Calculated properties

NiGa2Se4 in P-3m1, No. 164 by r²SCAN+rVV10 => heat capacity at constant volume (50 K) 52.5 J/(mol K), heat capacity at constant volume (100 K) 112.0 J/(mol K), heat capacity at constant volume (200 K) 153.3 J/(mol K), heat capacity at constant volume (298 K) 164.5 J/(mol K), heat capacity at constant volume (600 K) 172.2 J/(mol K), heat capacity at constant volume (1000 K) 173.6 J/(mol K)
tungsten oxytetrabromide (WOBr4) in I4, No. 79 by r²SCAN+rVV10 => heat capacity at constant volume (50 K) 59.4 J/(mol K), heat capacity at constant volume (100 K) 97.2 J/(mol K), heat capacity at constant volume (200 K) 126.0 J/(mol K), heat capacity at constant volume (298 K) 135.6 J/(mol K), heat capacity at constant volume (600 K) 145.2 J/(mol K), heat capacity at constant volume (1000 K) 148.2 J/(mol K)
ZnBeS2 in Cm, No. 8 by r²SCAN => heat capacity at constant volume (50 K) 13.6 J/(mol K), heat capacity at constant volume (100 K) 36.0 J/(mol K), heat capacity at constant volume (200 K) 67.6 J/(mol K), heat capacity at constant volume (298 K) 82.0 J/(mol K), heat capacity at constant volume (600 K) 94.4 J/(mol K), heat capacity at constant volume (1000 K) 98.0 J/(mol K)
Cs2Ag2ThSe4 in C2/m, No. 12 by r²SCAN+rVV10 => heat capacity at constant volume (50 K) 124.2 J/(mol K), heat capacity at constant volume (100 K) 186.3 J/(mol K), heat capacity at constant volume (200 K) 213.3 J/(mol K), heat capacity at constant volume (298 K) 219.6 J/(mol K), heat capacity at constant volume (600 K) 223.2 J/(mol K), heat capacity at constant volume (1000 K) 224.1 J/(mol K)
Hf2SeS3 in P-3m1 by r²SCAN+rVV10 => heat capacity at constant volume (50 K) 38.4 J/(mol K), heat capacity at constant volume (100 K) 82.2 J/(mol K), heat capacity at constant volume (200 K) 124.2 J/(mol K), heat capacity at constant volume (298 K) 137.4 J/(mol K), heat capacity at constant volume (600 K) 146.4 J/(mol K), heat capacity at constant volume (1000 K) 148.2 J/(mol K)
Be3(PO4)2·2H2O in C2/c, No. 15 by r²SCAN => heat capacity at constant volume (50 K) 25 J/(mol K), heat capacity at constant volume (100 K) 78 J/(mol K), heat capacity at constant volume (200 K) 173 J/(mol K), heat capacity at constant volume (298 K) 247 J/(mol K), heat capacity at constant volume (600 K) 361 J/(mol K), heat capacity at constant volume (1000 K) 412 J/(mol K)
NaMnCrF6 in P321 by r²SCAN+U => heat capacity at constant volume (50 K) 33.3 J/(mol K), heat capacity at constant volume (100 K) 90.0 J/(mol K), heat capacity at constant volume (200 K) 158.4 J/(mol K), heat capacity at constant volume (298 K) 188.1 J/(mol K), heat capacity at constant volume (600 K) 214.2 J/(mol K), heat capacity at constant volume (1000 K) 220.5 J/(mol K)
thorium nitride bromide (ThNBr) in P4/nmm, No. 129 by r²SCAN+rVV10 => heat capacity at constant volume (50 K) 23.4 J/(mol K), heat capacity at constant volume (100 K) 41.7 J/(mol K), heat capacity at constant volume (200 K) 57.3 J/(mol K), heat capacity at constant volume (298 K) 64.8 J/(mol K), heat capacity at constant volume (600 K) 71.7 J/(mol K), heat capacity at constant volume (1000 K) 73.8 J/(mol K)
dizirconium silicide (Zr2Si) in I4/mcm, No. 140 by r²SCAN => heat capacity at constant volume (50 K) 12.0 J/(mol K), heat capacity at constant volume (100 K) 38.1 J/(mol K), heat capacity at constant volume (200 K) 61.2 J/(mol K), heat capacity at constant volume (298 K) 68.1 J/(mol K), heat capacity at constant volume (600 K) 72.9 J/(mol K), heat capacity at constant volume (1000 K) 74.1 J/(mol K)
NaNi(SO4)F·2H2O in P21/m, No. 11 by r²SCAN+U => heat capacity at constant volume (50 K) 36 J/(mol K), heat capacity at constant volume (100 K) 91 J/(mol K), heat capacity at constant volume (200 K) 162 J/(mol K), heat capacity at constant volume (298 K) 206 J/(mol K), heat capacity at constant volume (600 K) 270 J/(mol K), heat capacity at constant volume (1000 K) 301 J/(mol K)
lithium hexafluorostannate (Li2SnF6) in P42/mnm, No. 136 by r²SCAN => heat capacity at constant volume (50 K) 28.8 J/(mol K), heat capacity at constant volume (100 K) 81.9 J/(mol K), heat capacity at constant volume (200 K) 152.1 J/(mol K), heat capacity at constant volume (298 K) 183.6 J/(mol K), heat capacity at constant volume (600 K) 212.4 J/(mol K), heat capacity at constant volume (1000 K) 220.5 J/(mol K)
NaCl-type lutetium monosulfide (LuS) by r²SCAN => heat capacity at constant volume (50 K) 17.2 J/(mol K), heat capacity at constant volume (100 K) 29.2 J/(mol K), heat capacity at constant volume (200 K) 41.8 J/(mol K), heat capacity at constant volume (298 K) 45.8 J/(mol K), heat capacity at constant volume (600 K) 48.8 J/(mol K), heat capacity at constant volume (1000 K) 49.4 J/(mol K)